DFT results

r2SCAN+rVV10 gives LaCd (110) on a Sc$_{2}$O$_{3}$ (110) substrate a shortest interatomic distance across the interface of 2.32 Å and an interface dipole potential of 1.10 eV. r2SCAN+rVV10 gives Au (111) on a ZnTe (110) substrate a shortest interatomic distance across the interface of 2.60 Å and an interface dipole potential of 0.742 eV. r2SCAN+rVV10 gives CaPtO$_{3}$ (110) on an InTaO$_{4}$ (110) substrate a shortest interatomic distance across the interface of 1.98 Å. r2SCAN+rVV10 gives Y$_{5}$Si$_{3}$ (10$\bar{1}$0) on a MgO (100) substrate a shortest interatomic distance across the interface of 2.30 Å and an interface dipole potential of 1.01 eV. r2SCAN+rVV10 predicts that Pm-3m Sc3InN(110) on I-42d AgInTe2(110) has a shortest interatomic distance across the interface of 2.60 Å and an interface dipole potential of -1.46 eV. r2SCAN+rVV10 gives Y$_{2}$C (0001) on a PbSe (100) substrate a shortest interatomic distance across the interface of 2.82 Å and an interface dipole potential of -0.52 eV. r2SCAN+rVV10 gives LaPb$_{3}$ (100) on a Si (100) substrate a shortest interatomic distance across the interface of 2.76 Å and an interface dipole potential of -1.42 eV. r2SCAN+rVV10 gives P6/mmm YCo5(10-10) on Pnma Ca2Si(001) a shortest interatomic distance across the interface of 2.44 Å and an interface dipole potential of 1.97 eV. r2SCAN+rVV10 predicts that I4/mcm W2B(001) on Pnma SrSnO3(010) has a shortest interatomic distance across the interface of 2.04 Å and an interface dipole potential of 1.28 eV. r2SCAN+rVV10 predicts that IrF$_{3}$ (0001) on a BAs (110) substrate has a shortest interatomic distance across the interface of 1.31 Å and an interface dipole potential of 1.64 eV. r2SCAN+rVV10 gives Fm-3m Rh(111) on P42/nmc HfO2(101) a shortest interatomic distance across the interface of 2.07 Å and an interface dipole potential of 0.21 eV. r2SCAN+rVV10 gives SiO$_{2}$ (110) [I$\bar{4}$2d] on a Nb$_{2}$O$_{5}$ (111) substrate a shortest interatomic distance across the interface of 1.65 Å. r2SCAN+rVV10 predicts that Ni$_{2}$B (101) on a Si (110) substrate has a shortest interatomic distance across the interface of 2.04 Å and an interface dipole potential of 0.0159 eV. r2SCAN+rVV10 predicts that R-3c Al2O3(01-12) on P3121 AlAsO4(01-12) has a shortest interatomic distance across the interface of 1.76 Å. r2SCAN+rVV10 gives LaSe (100) on a TlCl (100) substrate a shortest interatomic distance across the interface of 2.79 Å. r2SCAN+rVV10 predicts that Ti$_{2}$O$_{3}$ (01$\bar{1}$2) on a GaP (110) substrate has a shortest interatomic distance across the interface of 2.15 Å and an interface dipole potential of -2.00 eV. r2SCAN+rVV10 predicts that Ia-3 In2O3(100) on Fd-3m ZnAl2S4(100) has a shortest interatomic distance across the interface of 1.80 Å. r2SCAN+rVV10 predicts that Co$_{2}$FeSi (110) on a cubic Pr$_{2}$O$_{3}$ (110) substrate has a shortest interatomic distance across the interface of 1.87 Å and an interface dipole potential of 2.33 eV. r2SCAN+rVV10 predicts that Ti$_{2}$AlC (0001) on a monoclinic HfZrO$_{4}$ (001) [ferroelectric hafnia (100)] substrate has a shortest interatomic distance across the interface of 2.03 Å and an interface dipole potential of 1.03 eV. r2SCAN+rVV10 predicts that Al (110) on a Ba$_{2}$ZnAs$_{2}$ (010) substrate has a shortest interatomic distance across the interface of 2.38 Å and an interface dipole potential of 2.25 eV. r2SCAN+rVV10 gives P63/mmc Pt2B(0001) on P-4m2 InGaSb2(100) [zincblende (110)] a shortest interatomic distance across the interface of 2.61 Å and an interface dipole potential of 1.16 eV. r2SCAN+rVV10 gives Fm-3m Al(100) on Immm K2PtS2(011), fit 2 a shortest interatomic distance across the interface of 2.65 Å and an interface dipole potential of 2.14 eV. r2SCAN+rVV10 gives Cu$_{2}$GeTe$_{3}$ (010) on a PtP$_{2}$ (100) substrate a shortest interatomic distance across the interface of 2.23 Å and an interface dipole potential of -0.71 eV. r2SCAN+rVV10 gives R3c BiAlO3(11-20) on F-43m SiC(110) a shortest interatomic distance across the interface of 1.69 Å. r2SCAN+rVV10 gives PtSe$_{2}$ (0001) on a SnSb$_{2}$Te$_{4}$ (0001) substrate a shortest interatomic distance across the interface of 3.46 Å and an interface dipole potential of 0.28 eV. r2SCAN+rVV10 gives Sb (0001) on a Cu$_{2}$CdSnTe$_{4}$ (101) substrate a shortest interatomic distance across the interface of 2.92 Å and an interface dipole potential of -0.774 eV. r2SCAN+rVV10 predicts that PtSe$_{2}$ (0001) on a Mg$_{2}$V$_{2}$O$_{7}$ (001) substrate has a shortest interatomic distance across the interface of 2.89 Å and an interface dipole potential of 0.11 eV. r2SCAN+rVV10 predicts that Ta$_{5}$N$_{6}$ (0001) on an AlSb (111)B substrate has a shortest interatomic distance across the interface of 1.89 Å and an interface dipole potential of 0.342 eV. r2SCAN+rVV10 gives P63/mmc Al5C3N(0001) on Fd-3m Ge(100) a shortest interatomic distance across the interface of 2.22 Å and an interface dipole potential of -1.10 eV. r2SCAN+rVV10 gives SiO$_{2}$ (101) [P4$_{1}$2$_{1}$2] on a Ta$_{2}$O$_{5}$ (100) substrate a shortest interatomic distance across the interface of 1.64 Å. r2SCAN+rVV10 gives Cu$_{3}$NbS$_{4}$ (110) on a hexagonal GaN (10$\bar{1}$0) substrate, coincidence cell 2 a shortest interatomic distance across the interface of 1.87 Å. r2SCAN+rVV10 predicts that HfW$_{2}$ (100) on a tetragonal HfO$_{2}$ (100) substrate has a shortest interatomic distance across the interface of 2.01 Å and an interface dipole potential of 1.20 eV.